Simulation summary

formula & space group & case & theory & result \\
\hline
Co3Pd4Be5 & P4/mmm & double counting: fixed, bands: r2scan, kelvin: 600 & r²SCAN+DMFT at 600 K with a fixed double counting & minimum of the magnetic-ion character at the VBM and at the CBM (DMFT, 0 if gapless or if the gap is set by a wide band) 0.00 % \\
Cr3Ni3C & Fd-3m & double counting: fixed, bands: pbesol, kelvin: 600 & PBEsol+DMFT at 600 K with a fixed double counting & minimum of the magnetic-ion character at the VBM and at the CBM (DMFT, 0 if gapless or if the gap is set by a wide band) 0.00 % \\
SnFe₄V₂Ge & P4/mmm, #123 & double counting: fixed, bands: pbesol, kelvin: 600 & PBEsol+DMFT at 600 K with a fixed double counting & minimum of the magnetic-ion character at the VBM and at the CBM (DMFT, 0 if gapless or if the gap is set by a wide band) 0.00 % \\
GaMn₃ZrSc & P6₃mc, #186 & double counting: fixed, bands: r2scan, kelvin: 600 & r²SCAN+DMFT at 600 K with a fixed double counting & minimum of the magnetic-ion character at the VBM and at the CBM (DMFT, 0 if gapless or if the gap is set by a wide band) 0.00 % \\
FeZrSi & Pnma, #62 & double counting: fixed, bands: pbesol, kelvin: 600 & PBEsol+DMFT at 600 K with a fixed double counting & minimum of the magnetic-ion character at the VBM and at the CBM (DMFT, 0 if gapless or if the gap is set by a wide band) 0.00 % \\
dichromium nitride & P3̄1m, #162 & double counting: following, bands: pbesol, kelvin: 600 & PBEsol+DMFT at 600 K & minimum of the magnetic-ion character at the VBM and at the CBM (DMFT, 0 if gapless or if the gap is set by a wide band) 0.00 % \\
Cu₂Fe₄YCa₂Ge₆ & I4/mmm, #139 & double counting: fixed, bands: pbesol, kelvin: 600 & PBEsol+DMFT at 600 K with a fixed double counting & minimum of the magnetic-ion character at the VBM and at the CBM (DMFT, 0 if gapless or if the gap is set by a wide band) 0.00 % \\
Cu₇Pd₆ & P6₃/mmc, #194 & - & r²SCAN+DMFT at 600 K with a fixed double counting & minimum of the magnetic-ion character at the VBM and at the CBM (DMFT, 0 if gapless or if the gap is set by a wide band) 0.00 % \\
AlFe₃C & R3̄m, #166 & double counting: fixed, bands: r2scan, kelvin: 600 & r²SCAN+DMFT at 600 K with a fixed double counting & minimum of the magnetic-ion character at the VBM and at the CBM (DMFT, 0 if gapless or if the gap is set by a wide band) 0.00 % \\
monoclinic Cr₃Se₄ & - & - & PBEsol+DMFT at 600 K with a fixed double counting & minimum of the magnetic-ion character at the VBM and at the CBM (DMFT, 0 if gapless or if the gap is set by a wide band) 0.00 % \\
La2Fe4Ge3Si & Amm2 & double counting: fixed, bands: pbesol, kelvin: 600 & PBEsol+DMFT at 600 K with a fixed double counting & minimum of the magnetic-ion character at the VBM and at the CBM (DMFT, 0 if gapless or if the gap is set by a wide band) 0.00 % \\
NbZrO₄ & C2/c, #15 & - & r²SCAN+DMFT at 600 K & minimum of the magnetic-ion character at the VBM and at the CBM (DMFT, 0 if gapless or if the gap is set by a wide band) 71 % \\
MgCoAl & Imma & double counting: fixed, bands: r2scan, kelvin: 600 & r²SCAN+DMFT at 600 K with a fixed double counting & minimum of the magnetic-ion character at the VBM and at the CBM (DMFT, 0 if gapless or if the gap is set by a wide band) 0.00 % \\
GaNbCo₂ & Fm3̄m, #225 & - & r²SCAN+DMFT at 600 K with a fixed double counting & minimum of the magnetic-ion character at the VBM and at the CBM (DMFT, 0 if gapless or if the gap is set by a wide band) 0.00 %; average long-lived magnetic moment of the Co atoms from DMFT 0.51 Bohr magnetons \\
CoZnGa & P4/nmm & double counting: fixed, bands: pbesol, kelvin: 600 & PBEsol+DMFT at 600 K with a fixed double counting & minimum of the magnetic-ion character at the VBM and at the CBM (DMFT, 0 if gapless or if the gap is set by a wide band) 0.00 % \\
Co₈Mn₃Si₅ & Pm3̄m, #221 & j: 0.0, double counting: fixed, bands: pbesol, kelvin: 600 & PBEsol+DMFT at 600 K with J = 0 eV and a fixed double counting & minimum of the magnetic-ion character at the VBM and at the CBM (DMFT, 0 if gapless or if the gap is set by a wide band) 0.00 % \\